Computed values

* BaSr8 [#12]: r²SCAN cohesive energy 1.80 eV/atom, density 2.73 g/cm³